Simulation summary

| Compound | Space group | System | Theory | Result |
|---|---|---|---|---|
| YAlGeO5 (201) | Pbam, No. 55 | top layer O, then O, from the bulk band edges | DFT (r2SCAN) | surface ionisation energy 7.0 eV |
| Sr2H2BrI | P4mm, No. 99 | chlorine atom occupying an iodine lattice site, 1 in every 8 substituted | HISS | calculated largest gap near EF 5.131 eV; calculated HOMO-LUMO gap 5.131 eV |
| LaMg5 | P6/mmm, No. 191 | - | DFT (r2SCAN) | bandwidth of hyperbolic dispersion 0.00 eV; interband ε2 averaged over 800–2500 nm 45 |
| LiCd2InTeSe3 | Cm, No. 8 | - | PET-MAD-S 1.6+D3(BJ) (machine-learned potential) | B0 39 GPa |
| MgMnGa4Se8 | C2, No. 5 | - | r2SCAN+rVV10 | √⟨u_a²⟩ of Mg at 298 K 0.117 Å; b-axis RMS displacement of Mg at 298 K 0.131 Å; Mg c-axis RMS displacement at 298 K 0.114 Å; √⟨u_a²⟩ of Mn at 298 K 0.116 Å; b-axis RMS displacement of Mn at 298 K 0.129 Å; Mn c-axis RMS displacement at 298 K 0.114 Å |
| polar orthorhombic HfO2 (210) | Pca21, No. 29 | top layer HfO, then HfO and O | DFT (r2SCAN) | perpendicular relaxation of the outermost hafnium atoms away from the slab's central plane -0.70 Å; perpendicular relaxation of the outermost oxygen atoms away from the slab's central plane 0.12 Å |
| GdPaTe4 | Imm2, No. 44 | - | r2SCAN+rVV10 | N_5d(EF) of Gd in states/(eV·Gd atom) 0.11; N_4f(EF) of Gd in states/(eV·Gd atom) 0.015; N_6d(EF) of Pa in states/(eV·Pa atom) 0.10; N_5f(EF) of Pa in states/(eV·Pa atom) 0.80; N_5s(EF) of Te in states/(eV·Te atom) 0.004; N_5p(EF) of Te in states/(eV·Te atom) 0.057 |
| UCoGeH2 (0001) | P63/mmc, No. 194 | - | DFT (PBEsol) | surface energy σ 2.0 J/m2 |